Computed values

Formula; Method; Remark; n-type Schottky barrier height [eV]; p-type Schottky barrier height [eV]
TaO2(100)/cubic HfO2(111) interface, coincidence cell 2; r2SCAN+rVV10 with HSE06 band edges; this method failed a lab check: a barrier's change between two metals on one substrate; 1.52; 3.92